Calculated properties

crystal	symmetry	system	theory	remark	result
CsGeTaS<sub>5</sub>	No. 2	at 3 GPa	DFT-r2SCAN	-	cell volume per atom 24.0 Å³ per atom
Hf<sub>2</sub>ZrInC	No. 123	-	DFT-HSE06	-	lowest q = 0 optical phonon frequency ν<sub>opt</sub> (minus sign if imaginary) 121.8 cm^-1
PdAg<sub>6</sub>Au<sub>5</sub>	No. 12	-	DFT-r2SCAN	-	imaginary dielectric function ε<sub>2</sub> (interband only) at 0.5 eV 56; imaginary dielectric function ε<sub>2</sub> (interband only) at 0.75 eV 14; imaginary dielectric function ε<sub>2</sub> (interband only) at 1 eV 5.2; imaginary dielectric function ε<sub>2</sub> (interband only) at 1.25 eV 3.4; imaginary dielectric function ε<sub>2</sub> (interband only) at 1.5 eV 3.4; imaginary dielectric function ε<sub>2</sub> (interband only) at 2 eV 5.9
Mg<sub>6</sub>GeO<sub>8</sub>	No. 225	Sb replacing Ge (SbGe)	DFT-HSE06	further charges may be stable	(1+/1−) CTL above the VBM 5.47 eV; (1+/1−) CTL below the CBM 0.72 eV
Pt<sub>2</sub>Zn<sub>2</sub>Ge	No. 164	-	SevenNet-0 (machine-learned potential)	-	Hill shear modulus 23.22 GPa; Hill-averaged Young's modulus 65.85 GPa; elastic stiffness c11 175.3 GPa; elastic stiffness c12 130.1 GPa; elastic stiffness c13 117.8 GPa; elastic stiffness c33 141.7 GPa
Sr<sub>3</sub>Au<sub>8</sub>Al<sub>3</sub>	No. 12	-	DFT-r2SCAN	-	cell volume per atom 21.7 Å³ per atom
NaMgAsO<sub>4</sub>	No. 82	-	PET-OMat-S+D3(BJ) (machine-learned potential)	-	lowest q = 0 optical phonon frequency ν<sub>opt</sub> (minus sign if imaginary) 146.2 cm^-1; orientation-averaged phonon thermal conductivity at 300 K 4.390 W m-1 K-1; in-plane (⊥ c) lattice thermal conductivity at 300 K 4.741 W m-1 K-1; c-axis phonon thermal conductivity κ<sub>ph</sub> at T = 300 K 3.689 W m-1 K-1; κ<sub>l</sub>,avg (300 K, no isotope scattering) 4.396 W m-1 K-1
perovskite PrCrO<sub>3</sub>	-	-	r²SCAN+U	-	mean Bader atomic volume of praseodymium 16.1 Å3; mean Bader atomic volume of chromium 7.4 Å3; mean Bader atomic volume of oxygen 11.6 Å3
Cu<sub>2</sub>MnSiTe<sub>4</sub>	No. 121	-	r²SCAN+DMFT at 600 K with a fixed double counting	-	magnetic-ion contribution to the states at the poorer edge of the DMFT gap (0 if there is no gap or a wide band sets it) 7 %; site-averaged persistent magnetic moment μ_Mn in DMFT 4.49 Bohr magnetons
LuSc<sub>2</sub>WRu<sub>4</sub>	No. 123	(101) surface	DFT-r2SCAN	-	surface energy per unit area 2.51 J m-2
Mn8AlSi15O40	P1	-	r²SCAN+U	-	K<sub>0</sub> 132 GPa
SrPbBi<sub>4</sub>O<sub>8</sub>	No. 8	at the lattice parameters of BaSrBi<sub>4</sub>O<sub>8</sub>	r²SCAN+D3(BJ)	-	directionally averaged hole effective mass (harmonic mean) 3.118 mₑ